First-principles data

* K$_{3}$Tl$_{2}$Br$_{5}$ in #12: r2SCAN+rVV10 principal EFG component V$_{zz}$ at the Tl site -0.93 ×10²¹ V/m², EFG asymmetry (Tl) 0.43